First-principles data

Task: estimate the r2SCAN meta-GGA result for ScSnH (P$\bar{6}$m2).
Answer: principal EFG component V$_{zz}$ at the Sc site 3.72 ×10²¹ V/m², asymmetry parameter η of the Sc EFG tensor 0.00, Sc quadrupolar coupling magnitude 19.8 MHz, highest zero-field quadrupole resonance frequency of the Sc nuclei 4.24 MHz, principal EFG component V$_{zz}$ at the Sn site -32.0 ×10²¹ V/m² and asymmetry parameter η of the Sn EFG tensor 0.00

Q: What does r2SCAN meta-GGA give for K$_2$Tl$_2$SnO$_6$ (C2/m)?
A: The principal EFG component V$_{zz}$ at the Sn site is 4.94 ×10²¹ V/m² and the asymmetry parameter η of the Sn EFG tensor is 0.08.

Q: What does r2SCAN meta-GGA give for Co3NiB4 (Pm)?
A: The principal EFG component V$_{zz}$ at the Ni site is 1.07 ×10²¹ V/m², the asymmetry parameter η of the Ni EFG tensor is 0.29, the Ni quadrupolar coupling magnitude is 4.19 MHz and the highest zero-field quadrupole resonance frequency of the Ni nuclei is 2.12 MHz.

Q: What does r2SCAN meta-GGA give for HfPd2Bi (P4/mmm)?
A: The principal EFG component V$_{zz}$ at the Hf site is 14.9 ×10²¹ V/m², the asymmetry parameter η of the Hf EFG tensor is 0.00, the Hf quadrupolar coupling magnitude is 1216 MHz, the highest zero-field quadrupole resonance frequency of the Hf nuclei is 261 MHz, the principal EFG component V$_{zz}$ at the Pd site is -7.69 ×10²¹ V/m² and the asymmetry parameter η of the Pd EFG tensor is 0.00.

Task: estimate the r2SCAN meta-GGA result for Ti4AlGeC2 (P-6m2).
Answer: principal EFG component V$_{zz}$ at the Al site -4.46 ×10²¹ V/m², asymmetry parameter η of the Al EFG tensor 0.00, Al quadrupolar coupling magnitude 15.8 MHz, highest zero-field quadrupole resonance frequency of the Al nuclei 4.74 MHz, principal EFG component V$_{zz}$ at the Ge site -22.1 ×10²¹ V/m² and asymmetry parameter η of the Ge EFG tensor 0.00

Q: What does r2SCAN meta-GGA give for Cs$_4$AgAu$_3$ (Pmm2)?
A: The principal EFG component V$_{zz}$ at the Ag site is 8.88 ×10²¹ V/m² and the asymmetry parameter η of the Ag EFG tensor is 0.75.

Q: What does r2SCAN meta-GGA give for Nb$_2$FeRh$_5$ (Pbam)?
A: The principal EFG component V$_{zz}$ at the Nb site is -0.83 ×10²¹ V/m², the asymmetry parameter η of the Nb EFG tensor is 0.64, the Nb quadrupolar coupling magnitude is 6.39 MHz, the highest zero-field quadrupole resonance frequency of the Nb nuclei is 1.03 MHz, the principal EFG component V$_{zz}$ at the Fe site is 6.94 ×10²¹ V/m² and the asymmetry parameter η of the Fe EFG tensor is 0.27.

Q: What does r2SCAN meta-GGA give for CsKSnO$_3$ (Cmcm)?
A: The principal EFG component V$_{zz}$ at the Cs site is 13.5 ×10²¹ V/m², the asymmetry parameter η of the Cs EFG tensor is 0.51, the Cs quadrupolar coupling magnitude is 1.12 MHz, the highest zero-field quadrupole resonance frequency of the Cs nuclei is 0.234 MHz, the principal EFG component V$_{zz}$ at the K site is -1.92 ×10²¹ V/m² and the asymmetry parameter η of the K EFG tensor is 0.97.

Task: estimate the r2SCAN+rVV10 result for AgCu3In4Te8 (P1).
Answer: principal EFG component V$_{zz}$ at the Ag site 0.28 ×10²¹ V/m² and asymmetry parameter η of the Ag EFG tensor 0.89

Task: estimate the r2SCAN+rVV10 result for beta-CsPbIBr$_2$.
Answer: principal EFG component V$_{zz}$ at the I site 29.2 ×10²¹ V/m², asymmetry parameter η of the I EFG tensor 0.00, I quadrupolar coupling magnitude 486 MHz, highest zero-field quadrupole resonance frequency of the I nuclei 146 MHz, principal EFG component V$_{zz}$ at the Br site 18.6 ×10²¹ V/m² and asymmetry parameter η of the Br EFG tensor 0.08

Task: estimate the r2SCAN meta-GGA result for Y$_6$Cu$_2$N (P2$_1$/c).
Answer: principal EFG component V$_{zz}$ at the Cu site 2.47 ×10²¹ V/m², asymmetry parameter η of the Cu EFG tensor 0.43, Cu quadrupolar coupling magnitude 13.1 MHz, highest zero-field quadrupole resonance frequency of the Cu nuclei 6.76 MHz, principal EFG component V$_{zz}$ at the N site 0.37 ×10²¹ V/m² and asymmetry parameter η of the N EFG tensor 0.53

Q: What does r2SCAN meta-GGA give for Ti$_3$Mo$_3$Ga$_2$ (R32)?
A: The principal EFG component V$_{zz}$ at the Ti site is -1.18 ×10²¹ V/m², the asymmetry parameter η of the Ti EFG tensor is 0.27, the Ti quadrupolar coupling magnitude is 7.04 MHz, the highest zero-field quadrupole resonance frequency of the Ti nuclei is 1.50 MHz, the principal EFG component V$_{zz}$ at the Mo site is 13.9 ×10²¹ V/m² and the asymmetry parameter η of the Mo EFG tensor is 0.21.

Q: What does r2SCAN meta-GGA give for KPrP$_4$O$_{12}$ (P2$_1$)?
A: The principal EFG component V$_{zz}$ at the K site is 2.15 ×10²¹ V/m², the asymmetry parameter η of the K EFG tensor is 0.64, the K quadrupolar coupling magnitude is 3.13 MHz and the highest zero-field quadrupole resonance frequency of the K nuclei is 1.67 MHz.

Task: estimate the r2SCAN meta-GGA result for NaPr2OsO6 (P21/c).
Answer: principal EFG component V$_{zz}$ at the Na site 0.56 ×10²¹ V/m², asymmetry parameter η of the Na EFG tensor 0.75, Na quadrupolar coupling magnitude 1.41 MHz and highest zero-field quadrupole resonance frequency of the Na nuclei 0.768 MHz

Task: estimate the r2SCAN meta-GGA result for MgV$_4$GaC$_2$ (P$\bar{6}$m2).
Answer: principal EFG component V$_{zz}$ at the Mg site -1.27 ×10²¹ V/m², asymmetry parameter η of the Mg EFG tensor 0.00, Mg quadrupolar coupling magnitude 6.12 MHz, highest zero-field quadrupole resonance frequency of the Mg nuclei 1.83 MHz, principal EFG component V$_{zz}$ at the Ga site -13.3 ×10²¹ V/m² and asymmetry parameter η of the Ga EFG tensor 0.00

Q: What does r2SCAN meta-GGA give for Cm4TiO4Se4 (C2/m)?
A: The principal EFG component V$_{zz}$ at the Ti site is -12.9 ×10²¹ V/m², the asymmetry parameter η of the Ti EFG tensor is 0.07, the Ti quadrupolar coupling magnitude is 77.2 MHz and the highest zero-field quadrupole resonance frequency of the Ti nuclei is 16.5 MHz.

Q: What does r2SCAN meta-GGA give for Hf3Pt4 (R-3)?
A: The principal EFG component V$_{zz}$ at the Hf site is -7.77 ×10²¹ V/m², the asymmetry parameter η of the Hf EFG tensor is 0.44, the Hf quadrupolar coupling magnitude is 633 MHz and the highest zero-field quadrupole resonance frequency of the Hf nuclei is 133 MHz.

Task: estimate the r2SCAN meta-GGA result for AgCr5S8 (P21/m).
Answer: principal EFG component V$_{zz}$ at the Ag site -10.1 ×10²¹ V/m² and asymmetry parameter η of the Ag EFG tensor 0.20

Q: What does r2SCAN meta-GGA give for Ni$_2$CoSe$_4$ (C2/m)?
A: The principal EFG component V$_{zz}$ at the Ni site is -0.98 ×10²¹ V/m², the asymmetry parameter η of the Ni EFG tensor is 0.31, the Ni quadrupolar coupling magnitude is 3.85 MHz, the highest zero-field quadrupole resonance frequency of the Ni nuclei is 1.95 MHz, the principal EFG component V$_{zz}$ at the Co site is 0.85 ×10²¹ V/m² and the asymmetry parameter η of the Co EFG tensor is 0.78.

Task: estimate the r2SCAN meta-GGA result for Sc$_2$MgZn$_8$ (Immm).
Answer: principal EFG component V$_{zz}$ at the Sc site 1.12 ×10²¹ V/m², asymmetry parameter η of the Sc EFG tensor 0.52, Sc quadrupolar coupling magnitude 5.97 MHz, highest zero-field quadrupole resonance frequency of the Sc nuclei 1.24 MHz, principal EFG component V$_{zz}$ at the Mg site 0.69 ×10²¹ V/m² and asymmetry parameter η of the Mg EFG tensor 0.43

Q: What does r2SCAN meta-GGA give for SrZnF$_4$ (P2$_1$/c)?
A: The principal EFG component V$_{zz}$ at the Sr site is -6.94 ×10²¹ V/m², the asymmetry parameter η of the Sr EFG tensor is 0.95, the Sr quadrupolar coupling magnitude is 51.2 MHz, the highest zero-field quadrupole resonance frequency of the Sr nuclei is 7.87 MHz, the principal EFG component V$_{zz}$ at the Zn site is -7.24 ×10²¹ V/m² and the asymmetry parameter η of the Zn EFG tensor is 0.91.

Task: estimate the r2SCAN+U result for AcCoAsO6 (C2).
Answer: principal EFG component V$_{zz}$ at the As site 2.68 ×10²¹ V/m², asymmetry parameter η of the As EFG tensor 0.10, As quadrupolar coupling magnitude 20.2 MHz and highest zero-field quadrupole resonance frequency of the As nuclei 10.1 MHz

Task: estimate the r2SCAN meta-GGA result for Mg2CuGa6 (C2/m).
Answer: principal EFG component V$_{zz}$ at the Mg site 0.82 ×10²¹ V/m², asymmetry parameter η of the Mg EFG tensor 0.22, Mg quadrupolar coupling magnitude 3.94 MHz, highest zero-field quadrupole resonance frequency of the Mg nuclei 1.17 MHz, principal EFG component V$_{zz}$ at the Cu site -0.91 ×10²¹ V/m² and asymmetry parameter η of the Cu EFG tensor 0.04

Task: estimate the r2SCAN+U result for ZnFeSnO$_4$ (P4$_1$22).
Answer: principal EFG component V$_{zz}$ at the Sn site 2.81 ×10²¹ V/m² and asymmetry parameter η of the Sn EFG tensor 0.53